CuPd(110)/Pb-terminated PbTiO₃(100) by r²SCAN+rVV10 => equilibrium interfacial distance d0 2.32 angstrom
wallisite TlPbCuAs₂S₅ by DFT (r2SCAN) => E_above_hull 14 meV per atom, cohesive energy 3.29 eV/atom, volumetric mass density 5.40 g/cc, E_form (SOC) -0.324 eV/atom [measured: density 5.71 g/cm³ (wallisite, calculated from X-ray cell)]
trigonal Sr₂Bi₂Se₅ (P3̄m1), interstitial F by a hydrogen-like model (on r²SCAN+rVV10's band mass) (remark: a hydrogen-like estimate) => acceptor charge transition level referenced to the VBM 0.01 eV, trap depth of the deepest defect level, relative to the nearest band edge 0.01 eV
hexagonal La₂CuZnSi₂ (P6̄m2) by DFT (r2SCAN) => shear modulus 50.6 GPa, E-modulus 126 GPa, Poisson's ratio 0.25, volumetric mass density 5.80 g/cc, bulk modulus B 81.9 GPa, universal anisotropy index A^U 0.19
P-3m1 PtTe2(0001) on P-3c1 Mg4Nb2O9(0001) by r²SCAN+rVV10 (remark: this method failed a lab check: work of separation) => W_sep 0.434 J m-2
orthorhombic Ba(OH)F (Pmn2₁) by DFT (r2SCAN) => Vzz at the Ba nucleus 8.91 ×10²¹ V/m², ηQ(Ba) 0.88, unsigned quadrupole coupling constant (QCC) of Ba 50.8 MHz, highest Ba NQR frequency 28.5 MHz, Vzz at the O nucleus 12.1 ×10²¹ V/m², ηQ(O) 0.03
Mg4Au2Zn (R-3m) by DFT (r2SCAN) => Re(ε) at 633 nm -15, imaginary dielectric function ε2(633 nm) 21
amorphous 44.3SiO₂–42CaO–13.6B₂O₃ (mol%) by r²SCAN with HSE06's shift (remark: a learned potential made the glass) => calculated optical gap E_opt from Tauc extrapolation 6.698 eV, n (λ = 633 nm) 1.612
tetragonal Mg₂NiRh₅B₂ (P4/mbm) by r²SCAN + spin-orbit coupling => Ni orbital magnetic moment (spin quantization axis along c) 0.113 μ_B, Ni orbital moment for magnetization along the a axis 0.102 μ_B
cubic Cs₂LiTlBr₆ (Fm3̄m) by r²SCAN+rVV10 shifted to the HSE06 gap => direct absorption coefficient at 589 nm 3.9 per μm, ideal PCE at 0.5 μm absorber thickness (direct transitions only) 18.4 %
ScSiTe3 (P-31m), (0001) surface, ending in 3 Te over Si by r²SCAN+rVV10 => work of cleavage 17.4 meV Å⁻², tensile surface stress τ averaged over in-plane directions 0.0 N/m
monoclinic ordered In₀.₇₅Al₀.₂₅P₀.₆₂₅As₀.₃₇₅ (Cm) by DFT (r2SCAN) => cell parameter a 13.76 angstrom, unit-cell parameter b 4.144 angstrom, lattice constant c 14.40 angstrom, volumetric mass density 4.612 g/cc, mean nearest-neighbour distance 2.508 angstrom, conventional unit cell angle β 100.1 degrees
amorphous Si71Ge15Al14 oxide by r²SCAN+rVV10 (remark: a learned potential made the glass) => specific mass 2.51 g/cc
rhombohedral MoS₂(0001) on top of PbZrO₃(100) by r²SCAN+rVV10 => W_sep 0.299 J m-2, shortest interatomic distance across the interface 2.90 angstrom, interfacial dipole energy 0.122 eV
monoclinic Zr₄RhPd₃ (Pm) by DFT (r2SCAN) => CIELAB lightness L* 77, colour parameter a* -1, CIE 1976 b* coordinate 7, C* (CIELAB color) 7
La3Bi2Sb (Immm) by hybrid DFT (HSE06) => calculated electronic band gap 0.00 eV
cubic CoIn (Pm3̄m) by DFT (r2SCAN) => average volume per atom 15.0 Å^3/atom
hexagonal Ba₂CuAgAs₂ (P6̄m2) by r²SCAN+rVV10 => in-plane (ab) hole effective mass 0.15 m₀, mh* (∥ c) 1.0 m₀
tetragonal YIn(PO₄)₂ (I4̄m2) by DFT (r2SCAN) => highest linear electro-optical (Pockels) coefficient 0.40 pm/V, maximum electro-optic figure of merit n³r 2.34 pm/V, max. EO figure of merit n³r/εr (εr parallel to the field) 0.26 pm/V
tetragonal LaAu₅In (P4/nmm) by DFT (r2SCAN) => DOS at the Fermi level 0.44 per eV per atom
rhombohedral AcSc(BO₃)₂ (R3̄) by DFT (r2SCAN) => ratio of bulk to shear moduli (K/G) 2.79, compressional wave velocity 6.16 km/s, transverse acoustic velocity 3.03 km/s, vm 3.41 km/s, Debye temperature 440 K, theoretical minimum κL 1.3 W/(m K)
ferroelectric LiNbO₃ by PBE+D3 => K0 115 GPa [measured: bulk modulus 115.4 GPa (single crystal, 298 K, constant E, Reuss value from measured single-crystal elastic constants)]
monoclinic Y₂ZnIn₂ (C2/m) by DFT (r2SCAN) => In 5p PDOS per atom integrated over occupied states 2.7, occupied In 5p band center relative to the Fermi level -2.13 eV
PbPdUO6 (P-31c) by DFT (r2SCAN) => E_above_hull 50 meV per atom, cohesive energy 5.15 eV/atom, volumetric mass density 7.90 g/cc, E_form (SOC) -1.874 eV/atom